Cs3RbS2 [P-4m2]; r2SCAN meta-GGA; unit cell volume (6 atoms): 263.0 Å³